## Ni2MnSbO6 [P1]
r2SCAN+U results
occupation n_5p per Sb atom: 1.1
band center ε_5p − E_VBM of occupied Sb states: -5.80 eV
occupation n_2p per O atom: 5.1
band center ε_2p − E_VBM of occupied O states: -3.65 eV

## Cs₄OCl₂ [No. 65]
DD-r2SCANH with spin-orbit coupling results
computed band gap: 4.13 eV

## La₃Mg₃Ir [No. 227]
r2SCAN meta-GGA results
density of states at the Fermi energy including spin-orbit interaction: 0.85 per eV per atom
cohesive energy with SOC: 3.67 eV/atom

## Y₆Ir₂Ga [No. 71]
r2SCAN meta-GGA results
occupation n_4p per Ga atom: 2.6
occupied Ga 4p band centre relative to EF: -1.64 eV

## KCuZrSe₃ [No. 63]
HSE06 + SOC results
thermoelectric power of the undoped crystal at 600 K: 133 μV K⁻¹
thermoelectric power of the undoped crystal at 900 K: 65 μV K⁻¹

## SiAsS [P-1]
HSE06 + SOC results
thermoelectric power of the undoped crystal at 900 K: -296 μV K⁻¹

## SrCa₂Zn [No. 71]
r2SCAN meta-GGA results
occupation n_3d per Zn atom: 10
occupied Zn 3d band centre relative to EF: -7.12 eV

## antiperovskite La₃InO
phonons alone in r2SCAN, at 300 K results
electron mean free path at 300 K: 7.5 nm
phonon-limited electrical resistivity at 300 K: 26.64 μΩ cm

## Lu₃CuO₆ [No. 2]
r2SCAN meta-GGA results
main component Vzz of the EFG tensor at Cu: -12.6 ×10²¹ V/m²
asymmetry parameter of the electric field gradient at Cu: 0.14
magnitude of the Cu quadrupole coupling constant: 66.8 MHz
maximum copper nuclear quadrupole resonance (NQR) frequency: 33.5 MHz

## Pd₈Al₂Ge [No. 12]
r2SCAN meta-GGA results
elastic shear modulus: 19.8 GPa
Young's modulus: 56.3 GPa
ν: 0.42
density: 9.93 g/cc
bulk modulus (K): 83.2 GPa
universal elastic anisotropy index: 17

## K₃Ta₃Si₂O₁₃ [No. 189]
r2SCAN meta-GGA results
shortest Si–O distance: 1.61 Å
shortest Ta–O distance: 1.95 Å
shortest K–O distance: 2.68 Å

## Na2AgAuTe2 [P-6m2]
r2SCAN meta-GGA results
elastic modulus C33: 26.21 GPa
elastic modulus C44: 6.75 GPa
νH: 0.342
longitudinal acoustic velocity (polycrystalline average): 2.779 km/s
aggregate shear-wave velocity VS: 1.361 km/s
θD^el: 152.5 K